Simulation summary

- V4SiAs2 [I4/mcm]: DFT-r2SCAN Si–Si nearest-neighbor distance 2.29 Å, V–Si nearest-neighbor distance 2.47 Å, V–As nearest-neighbor distance 2.55 Å
- SrAu$_{6}$Al [P4/mmm]: DFT-r2SCAN ε$_{2}$^inter(0.5 eV) 85, ε$_{2}$^inter(0.75 eV) 62, ε$_{2}$^inter(1 eV) 45, ε$_{2}$^inter(1.25 eV) 27, ε$_{2}$^inter(1.5 eV) 17, ε$_{2}$^inter(2 eV) 9.3